{"compound": "tetragonal In₂ZnGeN₄", "space_group": "#121", "method": "r²SCAN + spin-orbit coupling", "remark": "The undoped crystal's own electrons and holes change the coefficient by 10 μV/K or more up to 10¹⁹ per cm³ at 900 K, and the second set's often at heavier doping and lower temperature too. Those values hang on the gap, and on giving electrons and holes the same relaxation time. r2SCAN usually makes a gap too narrow. HSE06 gives these bands a gap of 1.54 eV", "σ/τ (undoped, 600 K) [×10¹⁸ per Ω m s]": 0.0041, "σ/τ (undoped, 900 K) [×10¹⁸ per Ω m s]": 0.096}
{"compound": "orthorhombic TiCrCuS₄", "space_group": "#46", "method": "r2SCAN meta-GGA", "shear modulus μ [GPa]": 42.6, "Young's modulus [GPa]": 112, "Poisson's ratio ν": 0.31, "density ρ [g/cm^3]": 3.96, "B [GPa]": 96.7, "AU": 0.12, "experiment": "TiCrCuS4 (spinel, Fd-3m): density 3.93 g/cm³ (X-ray density)"}